According to r2SCAN+rVV10, the (1 0 -1) surface plane of Y6AsP2Te3 (C2/m) (outermost layer 3 Y, subsurface AsP2Te3) has a scalar surface stress ½ Tr f (positive if tensile) of 1.3 N/m.
According to r2SCAN, the (1 1 4) surface plane of CoPd7 (I4/mmm) (outermost layer CoPd7, subsurface CoPd7) has a scalar surface stress ½ Tr f (positive if tensile) of 2.1 N/m.
At the r2SCAN level, the (001) surface of Ba2TaO5 (Pnma) (ending in Ba over O) shows a scalar surface stress ½ Tr f (positive if tensile) of 0.3 N/m.
At the r2SCAN level, the (0 0 1) surface plane of Bi2Ga4O9 (Pbam) (outermost layer a half-occupied layer of Bi2O2, subsurface 2 O) shows a scalar surface stress ½ Tr f (positive if tensile) of 0.2 N/m.
At the r2SCAN+rVV10 level, the (1 0 0) surface plane of Sr3Al2Bi4 (C2/c) (outermost layer a half-occupied layer of Sr, subsurface Bi) shows a scalar surface stress ½ Tr f (positive if tensile) of 0.4 N/m.
According to r2SCAN+rVV10, the (1 0 0) surface plane of B1 lanthanum monoarsenide (outermost layer LaAs, subsurface LaAs) has a scalar surface stress ½ Tr f (positive if tensile) of 1.0 N/m.
According to r2SCAN, the (100) surface of La2Rh2In (P4/mbm) (ending in half a plane of In over Rh) has a scalar surface stress ½ Tr f (positive if tensile) of 1.0 N/m.
At the r2SCAN level, the (1 1 1) surface plane of brannerite-type copper(II) metavanadate (C2/m) (outermost layer O, subsurface 2 O) shows a scalar surface stress ½ Tr f (positive if tensile) of 1.6 N/m.